Formula  Space group  System  experimental value  Functional  Remark  Result
Ni3Ga  Pm-3m  u: 6.8, j: 0.88, double counting: fixed, kelvin: 600  -  PBEsol+DMFT at 600 K with U = 6.8 eV, J = 0.88 eV and a fixed double counting  -  proportion of states on the magnetic ions at the poorer edge of the DMFT band gap, defined as 0 if the gap is absent or set by a broad band 0.0 %
LaIn3  Pm-3m  under uniaxial strain of +4.5% in the [110] direction, other dimensions fixed  -  DFT (LDA)  -  density of states within about 0.2 eV of the Fermi energy 0.494 states/eV per atom; Fermi velocity averaged over the Fermi surface 6.102 10⁵ m/s
Cd2ZnTe3  I-4m2  -  -  DFT (LDA)  -  average volume per atom 31 Å³/atom
CaMgAg  P-62m  -  -  DFT (r2SCAN)  -  enthalpy of formation -0.3 eV per atom
TiAg2Al  P4mm  -  -  DFT (PBEsol)  -  lowest ω_opt(Γ) (< 0 if imaginary) 93.67 cm^-1; phonon-limited in-plane resistivity ρ_ab at 300 K 15.83 micro-ohm cm; c-axis electron-phonon resistivity at 300 K 20.35 micro-ohm cm; electron-phonon coupling constant λ 0.307; electron mean free path λ (300 K) 7.640 nm
Ac2NiO4  I4/mmm  -  -  r2SCAN+U+rVV10  -  theoretical density 9.48 g/cm³; formation energy with respect to competing phases -35 meV/atom
PbCd4HfO8  P2/m  -  -  PET-OMAD, Reuss's bound at 300 K (on a structure that the potential relaxed and DFT didn't)  -  bulk modulus in the Reuss approximation at 300 K computed with a machine-learned force field 124 GPa
Rb2VO3F  Cm  -  -  DFT (r2SCAN)  -  magnetic moment per atom 0.0 μ_B/atom
Ba(N3)Cl  P21/m  -  -  r2SCAN+rVV10  -  calculated direct band gap 4.65 eV
TbCo2B2  I4/mmm  -  -  DFT (r2SCAN)  4f moments left out  magnetic moment per atom 0.0 μ_B/atom
cubic RbCdF3  -  -  density = 4.971 g/cm³ (perovskite (cubic), 298 K, X-ray)  PBE0  -  calculated direct band gap 7.63 eV; theoretical density 4.83 g/cm³; formation energy with respect to competing phases -15 meV/atom
Gd2BeO4  Cmc21  -  -  DFT (r2SCAN)  -  average volume per atom 12 Å³/atom